| compound | space group | method | result |
|---|---|---|---|
| BaSe2 | C2/m | r2SCAN+rVV10 shifted to the HSE06 gap | n∞ 2.85; high-frequency dielectric constant 8.15; optical constant n at 589 nm 2.50; birefringence Δn at long wavelengths 1.598; birefringence (λ = 589 nm) 0.478; threshold energy for direct absorption of 1 per micrometer 1.46 eV |
| LaPuO2Te | I4mm, tetragonal | r2SCAN shifted to the HSE06 gap | n∞ 2.45; high-frequency dielectric constant 5.98; optical constant n at 589 nm 2.65; birefringence Δn at long wavelengths 0.142; birefringence (λ = 589 nm) 0.216; threshold energy for direct absorption of 1 per micrometer 2.39 eV |
| Tb2Cu(SO4)2(TeO3)2 | P-1, triclinic | r2SCAN shifted to the HSE06 gap | n∞ 1.77; high-frequency dielectric constant 3.14; optical constant n at 589 nm 1.79; birefringence Δn at long wavelengths 0.084; birefringence (λ = 589 nm) 0.093; Abbe coefficient 56 |
| Cu2HgSiTe3Se | Cm | r2SCAN+rVV10 shifted to the HSE06 gap | n∞ 3.35; high-frequency dielectric constant 11.2; optical constant n at 589 nm 3.87; birefringence Δn at long wavelengths 0.169; birefringence (λ = 589 nm) 0.314; threshold energy for direct absorption of 1 per micrometer 0.91 eV |
| Rb3AmF8 | I4/mmm, tetragonal | r2SCAN shifted to the HSE06 gap | n∞ 1.58; high-frequency dielectric constant 2.49; optical constant n at 589 nm 1.62; birefringence Δn at long wavelengths 0.014; birefringence (λ = 589 nm) 0.026; threshold energy for direct absorption of 1 per micrometer 3.13 eV |
| KCoRhSe3 | P21/m | r2SCAN shifted to the HSE06 gap | n∞ 2.93; high-frequency dielectric constant 8.57; optical constant n at 589 nm 3.32; birefringence Δn at long wavelengths 0.638; birefringence (λ = 589 nm) 0.954; threshold energy for direct absorption of 1 per micrometer 1.94 eV |
| CsErCdSe3 | Cmcm | r2SCAN+rVV10 shifted to the HSE06 gap | n∞ 2.31; high-frequency dielectric constant 5.36; optical constant n at 589 nm 2.45; birefringence Δn at long wavelengths 0.129; birefringence (λ = 589 nm) 0.167; Abbe coefficient 12 |
| C26H24CdF2N8O10 | P-1, triclinic | r2SCAN+rVV10 shifted to the HSE06 gap | n∞ 1.75; high-frequency dielectric constant 3.05; optical constant n at 589 nm 1.79; birefringence Δn at long wavelengths 0.362; birefringence (λ = 589 nm) 0.411; Abbe coefficient 22 |